CeAl2 (Fd-3m, MgCu2 type, low-temperature value, zero field) was studied experimentally, and its Sommerfeld coefficient equals 186.9 mJ/(mol K²).
As measured, Ag is found to have a Sommerfeld coefficient of 0.644 mJ/(mol K²).
As measured, CeRh3 (extrapolated from above 6.5 K) is found to have a Sommerfeld coefficient of 14 mJ/(mol K²).
As measured, V (Im-3m, bcc) is found to have a Sommerfeld coefficient of 9.042 mJ/(mol K²).
As measured, Cr (Im-3m, bcc) is found to have a Sommerfeld coefficient of 1.4 mJ/(mol K²).
As measured, Ti0.1Nb0.9 is found to have a Sommerfeld coefficient of 10.25 mJ/(mol K²).
As measured, UPt3 (C/T extrapolated to 0 K) is found to have a Sommerfeld coefficient of 448 mJ/(mol K²).
As measured, Ru is found to have a Sommerfeld coefficient of 2.8 mJ/(mol K²).
As measured, UCoGe (Pnma, TiNiSi type) is found to have a Sommerfeld coefficient of 57 mJ/(mol K²).